Calculated properties

Calculations on KLaSiS4 [#4] with r2SCAN yield a cell volume (14 atoms) of 368.2 Å³.
With r2SCAN+rVV10, we obtain for CsTlGeS3 [#2] a cell volume (12 atoms) of 360.6 Å³.
With PET-MAD-S 1.6 (machine-learned potential), we obtain for Pt2CuAl4 [#123] a cell volume of 106.6 Å³ and a number of atoms in the cell of 7.
With r2SCAN+rVV10, we obtain for RuInGa2 [#113] a cell volume (Z = 4) of 303.7 Å³.
With r2SCAN-L, we obtain for Ba2SH2 [#164] a cell volume (5 atoms) of 127.3 Å³.
With r2SCAN, we obtain for BaPd2Ga [#194] a cell volume (8 atoms) of 189.3 Å³.
Calculations on wurtzite-derived Zn2PN3 with PBE yield a cell volume of 258.0 Å³, a number of atoms in the cell of 24 and a volume per atom of 10.75 Å³.
Calculations on Ga2NSb [#156] with optB88-vdW yield a cell volume (4 atoms) of 79.43 Å³.
With r2SCAN+rVV10, we obtain for BaMg2P2 [P-3m1] a cell volume (Z = 1) of 124.2 Å³.
With rVV10, we obtain for TaPt2SSe5 [#8] a cell volume of 408.1 Å³, a number of formula units Z of 2 and a volume per atom of 22.67 Å³.
With optB88-vdW, we obtain for YPd [#63] a cell volume of 178.7 Å³ and a number of formula units Z of 4.
With CHGNet 0.3.0 (machine-learned potential), we obtain for Mn3TeO6 [#148] (remark: not the ground state) a cell volume (hexagonal axes) of 755.8 Å³ and a number of atoms in the cell of 60.